According to AM05, Cd₄S₅Sn (I4/mmm) (at 0.5 GPa) has a density of states within about 0.2 eV of the Fermi level of 0.113 states/eV per atom.
According to DFT (r2SCAN), antiperovskite CdNNi₃ has a magnetic moment of 0.00 μB per atom.
At the r2SCAN+rVV10 level, Ba₂CuRh (P6₃/mmc) shows a field gradient Vzz (Ba) of -5.84 ×10²¹ V/m², a field gradient's asymmetry (Ba) of 0.00, a quadrupole coupling size (Ba) of 33.3 MHz, a highest NQR line (Ba) of 16.7 MHz, a field gradient Vzz (Rh) of 6.36 ×10²¹ V/m² and a field gradient's asymmetry (Rh) of 0.00.
According to DFT (r2SCAN), CrHf₂Si₂ (C2/m) (spins ferromagnetic) has a magnetic moment of 0.36 μB per atom.
At the r2SCAN with HSE06 band edges level, F at the O position (F_O) in BiO₄Te (C2) (site 4c at 0.1 0.3 0.36, in the growth that favours it most) shows a formation energy with Fermi level at valence band top (charge +1) of -1.75 eV and a formation energy with Fermi level at valence band top (charge -1) of 3.16 eV.
According to r2SCAN+rVV10, C₇H₆O₄S₃ (P2₁/c) has a calculated least direct gap of 2.15 eV.
According to hybrid DFT (HSE06), B₄NP₂Sb (P3m1) has a lowest optical phonon at the zone centre (negative if imaginary) of 85.91 cm⁻¹.
According to DFT (r2SCAN), In₆Zn₇ (R3̄m) has a wavelength (dip in reflectance) of 740 nm and a reflectance (dip in reflectance) of 80 %.
According to r2SCAN+rVV10, the C-terminated ditungsten carbide (110)/lead(111) interface has a work of separation of 1.48 J/m², a work of adhesion (at most twice the metal's surface energy) of 0.93 J/m², a contact angle of 0 degrees and a spacing of 2.28 Å.
According to DFT (r2SCAN), F₁₂Hf₃ORb₂ (R3̄m) (remark: without LO-TO splitting) has a highest zone-center phonon of 680 cm⁻¹.
At the r2SCAN+rVV10 and r2SCAN level, Cu3TaTe3Se (R3m) shows a largest shear thickness coupling k2 of 0.6 %, a largest clamped film e31f of 0.14 C/m² and a largest harvesting figure of 0.26 GPa.
At the hybrid DFT (HSE06) level, AgScSn (P6₃mc) shows a calculated band gap of 0.00 eV.